When the (102) Ba4FeNbO8 surface (P21/c) is calculated with DFT-r2SCAN, the surface energy is 0.67 J/m².
We ran DFT-r2SCAN on the (210) cubic Laves phase lanthanum dialuminide surface and found that its surface energy is 1.23 J/m².
When the (011) farringtonite-type MgCo2(PO4)2 surface (outermost layer O, subsurface Co, O, P and O) is calculated with r²SCAN+U, the surface energy is 0.66 J/m².
We ran DFT-r2SCAN on the (010) surface of OsPt2 (Immm) and found that its surface energy is 2.14 J/m².
When the (110) CaMgNi4 surface (F-43m) is calculated with DFT-r2SCAN, the surface energy is 1.52 J/m².
When the (010) LiNd2O3H surface (Immm) (3.6 Å thick film) is calculated with DFT-PBEsol, the surface energy is 0.88 J/m².
When the (11-20) ordered Mg0.5Hg0.5I surface (R-3m) (6.1 Å thick film) is calculated with optPBE-vdW (remark: doubtful: it includes the strain energy of another functional's geometry), the surface energy is 0.20 J/m².
We ran DFT-r2SCAN on the (001) HfFeP surface (Pnma) (outermost layer Fe, subsurface P) and found that its surface energy is 1.98 J/m².
When the (10-14) Hf2CN surface (R-3m) (outermost layer Hf2CN, subsurface Hf2CN) is calculated with DFT-r2SCAN, the surface energy is 1.74 J/m².
When the (10-12) Ti2Nb2SiC3 surface (P63/mmc) is calculated with DFT-r2SCAN, the surface energy is 2.38 J/m².
We ran DFT-r2SCAN on the (111) Zr2GaSi surface (Amm2) and found that its surface energy is 1.72 J/m².
When the (11-24) surface of Ba2Pb (P63/mmc) is calculated with DFT-r2SCAN, the surface energy is 0.46 J/m².
When the (010) surface of Co16Si7BP8 (P1) (no spin) is calculated with DFT-r2SCAN, the surface energy is 2.16 J/m².
We ran DFT (LDA) on the (110) MnNiSn surface (F-43m) (10.2 Å thick film) (remark: doubtful: it includes the strain energy of another functional's geometry) and found that its surface energy is 1.55 J/m².
When the (010) InGa2N3 surface (Cmc21) is calculated with r²SCAN+rVV10, the surface energy is 1.90 J/m².
When the (001) Hf2TiN2 surface (Immm) is calculated with DFT-r2SCAN, the surface energy is 1.62 J/m².